{"compound": "intermetallic Ca₅Mg₂In", "space_group": "Pbam, No. 55", "method": "r2SCAN meta-GGA", "Ca 3d partial density of states at the Fermi level per eV per Ca atom": 0.66, "In 5s partial density of states at the Fermi level per eV per In atom": 0.021, "In 5p partial density of states at the Fermi level per eV per In atom": 0.66}
{"compound": "Sr2CaGa2P4", "space_group": "P1", "system": "+1.5% uniaxial strain along [100], other dimensions held", "method": "DFT (PBEsol)", "calculated band gap E_g [eV]": 1.01}
{"compound": "MgTiCuIn", "space_group": "P4mm", "method": "r2SCAN meta-GGA", "net magnetization [T]": 0.16, "spin polarisation at the Fermi level [%]": 6}
{"compound": "TaMoN deposited on InGaP₂ (001)", "method": "r²SCAN with HSE06 band edges", "remark": "this method failed its lab check", "electron Schottky barrier [eV]": 0.69, "hole Schottky barrier [eV]": 1.04}
{"compound": "intermetallic Ca₂MgBi₂", "space_group": "Cmc2₁, No. 36", "method": "r²SCAN+rVV10", "band-gap shift per unit pressure [meV/GPa]": -259, "calculated ∂E_g/∂(ln V) [eV]": 7.39, "calculated rate of change of the minimum vertical gap with the natural logarithm of volume [eV]": 5.90, "B [GPa]": 28.6}
{"compound": "ScAs₀.₅Se₀.₅", "space_group": "Fm-3m, No. 225", "system": "random solid solution", "method": "r2SCAN meta-GGA", "alloy formation energy relative to the end members [meV per atom]": -54.8, "interaction parameter of mixing Ω_mix [eV per shared site]": -0.439, "ρ_calc [g cm⁻³]": 4.94, "unit-cell volume increase over the Vegard value [%]": 0.2}
{"compound": "YCu₂ScTe₄ (yttrium copper scandium telluride)", "space_group": "P2/m, No. 10", "method": "r²SCAN + spin-orbit coupling", "depth of the split-off band below the valence-band maximum [eV]": 0.69, "spin splitting ΔE_VB [meV]": 0.00, "spin-splitting parameter α of the valence band [eV Å]": 0.00, "CB spin splitting [meV]": 0.00, "linear spin-splitting coefficient of the conduction band [eV Å]": 0.00}
{"compound": "gamma-Si₃N₄", "system": "shear strain of +3.6% between the [001] and [110] directions", "method": "r2SCAN meta-GGA", "static dielectric constant κ": 12.1, "experiment": "unstrained Si3N4 (amorphous): static permittivity 7.5"}
{"compound": "CsRbLi₂Se₂ (cesium rubidium lithium selenide)", "space_group": "P4mm, No. 99", "method": "PET-OMat-S (machine-learned potential)", "E_form [eV atom⁻¹]": -1.19}
{"compound": "Sr₂CrSnO₆ (strontium chromium tin oxide)", "space_group": "C2/m, No. 12", "method": "HSE06 hybrid DFT", "calculated band gap E_g [eV]": 2.06}
{"compound": "BaSnSi3O9", "space_group": "P-6c2", "system": "interstitial H", "method": "HSE06 hybrid DFT", "ε(+/−) − E_v [eV]": 4.30, "E_c − ε(+/−) [eV]": 1.50}
{"compound": "intermetallic La₂YPt₂", "space_group": "P4/mbm, No. 127", "method": "r2SCAN meta-GGA", "mean net atomic charge of La from Bader analysis [e]": 1.35, "mean net atomic charge of Y from Bader analysis [e]": 1.03, "mean net atomic charge of Pt from Bader analysis [e]": -1.86}
{"compound": "intermetallic InRu₂Al₃", "space_group": "P4/mmm, No. 123", "method": "PET-OMAD-S (machine-learned potential)", "remark": "doubtful: it relaxed to a cell whose proportions differ from the given one's by over 8%", "wavenumber of the lowest-lying optical phonon at the Brillouin zone centre (negative if imaginary) [1/cm]": 59.48}
{"compound": "ferroelectric orthorhombic HfO₂", "system": "Al–Ta complex (Al_Hf–Ta_Hf)", "method": "PBE0", "ε(2+/+) − E_v [eV]": 0.76, "ε(+/0) − E_v [eV]": 1.26, "ε(0/−) − E_v [eV]": 5.38, "ε(−/2−) − E_v [eV]": 5.74}
{"compound": "Ga₆GeTe₁₀", "space_group": "C2, No. 5", "method": "r²SCAN+rVV10", "energy above hull (E_hull) [meV per atom]": 6, "cohesive energy [eV atom⁻¹]": 3.12, "ρ_calc [g cm⁻³]": 5.54, "formation energy E_f calculated with spin–orbit coupling (SOC) [eV atom⁻¹]": -0.332}
{"compound": "1L-BiOCl/1L-MoSi₂N₄", "method": "r²SCAN+rVV10", "interface binding energy [meV Å⁻²]": 15.8, "interfacial distance [Å]": 3.23, "interface dipole (ID) [eV]": 0.0136}
{"compound": "TlZnVF₆ (thallium zinc vanadium fluoride)", "space_group": "Imma, No. 74", "method": "r²SCAN+U", "EFG tensor eigenvalue V_zz for Tl [×10²¹ V/m²]": -7.39, "thallium electric field gradient (EFG) asymmetry parameter": 0.20, "EFG tensor eigenvalue V_zz for Zn [×10²¹ V/m²]": -3.18, "zinc electric field gradient (EFG) asymmetry parameter": 0.56, "unsigned quadrupole coupling constant (QCC) of Zn [MHz]": 9.39, "highest Zn NQR frequency [MHz]": 2.67}
{"compound": "CuBr₂·4H₂O", "space_group": "P2₁/c, No. 14", "method": "r²SCAN+U+rVV10", "magnetic moment [Bohr magnetons per atom]": 0.00}
{"compound": "RbAgAuCl₆ (rubidium silver gold chloride)", "space_group": "P1, No. 1", "method": "r²SCAN+rVV10", "magnetic moment [Bohr magnetons per atom]": 0.00}
{"compound": "intermetallic Co₂₅Ru₄", "space_group": "I-43m, No. 217", "method": "r2SCAN meta-GGA", "ρ_calc [g cm⁻³]": 9.51, "cohesive energy [eV atom⁻¹]": 4.90, "total density of states (TDOS) at E_F [per eV per atom]": 0.65}
{"compound": "RbGdMgSe₃ (rubidium gadolinium magnesium selenide)", "space_group": "Cmcm, No. 63", "method": "r²SCAN+rVV10", "largest sphere-integrated spin magnetic moment [Bohr magnetons]": 6.99, "stabilization energy of the best altermagnetic state over the best competing magnetic state [meV per magnetic atom]": -1.5}
{"compound": "AlB₂ (aluminum boride)", "space_group": "P6/mmm, No. 191", "method": "DFT (PBEsol)", "electronic DOS in a window of about ±0.4 eV centered on the Fermi energy [states/eV per atom]": 0.125, "directionally averaged bare plasma frequency [eV]": 9.053, "intraband plasma frequency ω_p (E ∥ ab) [eV]": 8.380, "Drude plasma energy ħω_p along the c axis [eV]": 10.27, "ρ_0λ averaged over transport directions [10⁻¹⁶ Ω m²]": 8.990, "basal-plane resistivity scaling figure of merit (ρ_0λ) [10⁻¹⁶ Ω m²]": 10.78}
{"compound": "BaPdSe", "space_group": "Cmcm", "system": "neutral Se vacancy, Se-rich", "method": "r2SCAN meta-GGA", "E_f [eV]": 3.48}
{"compound": "BiSb₂Te₃", "space_group": "P-3m1, No. 164", "method": "r2SCAN meta-GGA", "atomic volume [Å³ per atom]": 34.5}